Simulation summary

Formula; Space group; System; lab value; Method; Result
HfSiTe; P4/nmm, tetragonal; -; density 8.47 g/cm³ (calculated from lattice parameters); r²SCAN+rVV10; "density 8.35 g cm⁻³; energy above the convex hull of competing phases -23 meV atom⁻¹; cohesive energy 5.48 eV per atom; D(E_F) 0.21 per eV per atom"
NaCdPb; Pnma; -; -; r2SCAN; "density 6.84 g cm⁻³; cohesive energy 1.82 eV per atom; D(E_F) 0.324 per eV per atom"
CrMoO₆; C2, monoclinic; -; -; r²SCAN+rVV10; "density 3.43 g cm⁻³; energy above the convex hull of competing phases 88 meV atom⁻¹; cohesive energy 5.16 eV per atom"
Ba₃SiO₄I₂; C2/c, monoclinic; -; -; PBE; "density 4.66 g cm⁻³; energy above the convex hull of competing phases -34 meV atom⁻¹; cohesive energy 5.20 eV per atom"
NaCu3O2; Ibam; -; -; r2SCAN; "density 5.35 g cm⁻³; cohesive energy 3.85 eV per atom"
Pr₂TlSb₄; P4̄m2, tetragonal; -; -; r²SCAN+rVV10; "density 7.47 g cm⁻³; D(E_F) 0.373 per eV per atom"
CuInAl₄S₈; R3m, rhombohedral; -; -; r²SCAN+rVV10; "density 3.51 g cm⁻³; energy above the convex hull of competing phases 28 meV atom⁻¹; cohesive energy 4.39 eV per atom"
Tb5Ni2Te2; Cmcm; no spin; -; r2SCAN; "density 8.61 g cm⁻³; D(E_F) 0.881 per eV per atom"
Li₄AgF₅; R3̄m, rhombohedral; -; -; r²SCAN+rVV10; "density 4.12 g cm⁻³; energy above the convex hull of competing phases 15 meV atom⁻¹; cohesive energy 4.19 eV per atom"
LiSc₅S₈; P1̄, triclinic; -; -; r2SCAN; "density 2.82 g cm⁻³; cohesive energy 5.38 eV per atom"
Au₃I₅; I4/m, tetragonal; -; -; r²SCAN+D4; "density 7.19 g cm⁻³; energy above the convex hull of competing phases 75 meV atom⁻¹"
cubic antiperovskite Sr₃SbN; -; -; -; r²SCAN+rVV10; "density 4.81 g cm⁻³; energy above the convex hull of competing phases -105 meV atom⁻¹; cohesive energy 3.85 eV per atom"
LiBe₂BS₄; Pc, monoclinic; -; -; PBE; "density 2.31 g cm⁻³; cohesive energy 4.33 eV per atom"
LiPtAg; F4̄3m, cubic; -; -; r2SCAN; "density 9.00 g cm⁻³; cohesive energy 3.27 eV per atom; D(E_F) 0.227 per eV per atom"
CaFe₂PtO₆; C2/c, monoclinic; -; -; r2SCAN; "density 5.98 g cm⁻³; energy above the convex hull of competing phases 35 meV atom⁻¹; cohesive energy 5.12 eV per atom"
KAu₃S₂; R3̄m, rhombohedral; -; -; r²SCAN+rVV10; "density 6.51 g cm⁻³; energy above the convex hull of competing phases 80 meV atom⁻¹; cohesive energy 3.47 eV per atom"